Q: What does DFT (r2SCAN) give for GdSc14TiO24 (P1)?
A: The bulk modulus B is 180 GPa.

Q: What does r2SCAN+rVV10 give for K₃CuO₂F₂(107) surface (Immm)?
A: The specific surface energy is 0.4 J/m2.

Task: estimate the DFT (PBEsol) result for MgPd5Te (P4/mmm).
Answer: net magnetic moment μ 0.0 μB/atom

Task: estimate the DFT (r2SCAN) result for Ti₂Rh₃Pd₃ (Pmmm).
Answer: mean ε2 over 800–2500 nm (interband only, no Drude term) 35

Task: estimate the r2SCAN+rVV10 result for Nd₃MgO (Pm3̄m).
Answer: formation energy -1.3 eV/atom

Task: estimate the r2SCAN+rVV10 result for silver tetrathioarsenate (Pmn2₁).
Answer: maximum acousto-optic figure of merit M2 for longitudinal waves 45.62 10⁻¹⁵ s³/kg, Brillouin figure (n⁷p²/ρv)_max 1850 10⁻⁹ m² s/kg, pressure dependence of the mean index of refraction d⟨n⟩/dP 18.09 10⁻³ per GPa and largest stress-optical coefficient 78.42 per TPa

Q: What does PET-MAD-S 1.6 (machine-learned potential) give for Ca₂CdZn₂Te₅ (I4̄m2)?
A: The average volume per atom is 36 Å3/atom.

Task: estimate the r2SCAN+rVV10 result for CsOsH₂Br₈ (P1̄).
Answer: largest on-site spin moment (sphere-integrated) 1.64 μB

Q: What does DFT (r2SCAN) give for TiNbAl (P6₃/mmc) (sheared by +2.4% between the [112̄0] and [11̄00] axes)?
A: The average nearest-neighbour interatomic distance is 2.673 Å, the minimum first-shell coordination distance d_min of Al is 2.647 Å and the d_max from Al to its first coordination shell is 3.017 Å.

Task: estimate the DFT (r2SCAN) result for Al₂STe₂ (Imm2).
Answer: average high-frequency dielectric constant 5.916 and zero-frequency electronic refractive index (directional average) 2.432

Task: estimate the r2SCAN+rVV10 result for Bi₂As₂STe₅ (R3m).
Answer: average volume per atom 30 Å3/atom

Task: estimate the r2SCAN+U shifted to the HSE06 gap result for Ba₃FeGe₅O₁₄ (C2).
Answer: static refractive index n(0) 1.83, electronic dielectric constant 3.35, refractive index at 589 nm 1.86, long-wavelength Δn 0.041, refractive-index anisotropy at 589 nm 0.042 and direct-transition absorption onset at α = 1 × 10⁴ cm⁻¹ 4.07 eV

Q: What does r2SCAN+rVV10 give for C8H5ClO3 (P21/c)?
A: The dNN(H–O) is 1.00 Å, the dNN(C–H) is 1.08 Å, the dNN(C–O) is 1.22 Å, the shortest C–C distance is 1.39 Å and the dNN(C–Cl) is 1.73 Å.

Task: estimate the DFT (PBEsol) result for B20 RuGe (P2₁3) (uniaxial strain ∥ [111]: +2%) (remark: without LO-TO splitting).
Answer: maximum zone-center phonon frequency (no LO-TO splitting) 300 cm⁻¹

Task: estimate the r2SCAN+rVV10 result for amorphous Hf31Al30Ti21Y18 oxide (remark: a learned potential made the glass).
Answer: clamped-ion relative permittivity 4.10 and zero-frequency dielectric constant 18.5

Q: What does r2SCAN+rVV10 with HSE06 band edges give for an In monovacancy in Sr₃In₂P₄ (Pnnm)?
A: The zero-phonon line energy E_ZPL for capture of a hole by the defect with charge -3 is 0.89 eV, the reorganization energy for hole capture by the q = -3 defect is 0.24 eV, the mean phonon energy ħω for hole capture at q = -3 is 19 meV, the Huang–Rhys factor S (lower bound, hole capture, q = -3) is 12.5, the ΔEb (classical, nonradiative hole capture, q = -3) is 0.44 eV and the emission peak energy for radiative hole capture in charge state -3 is 0.65 eV.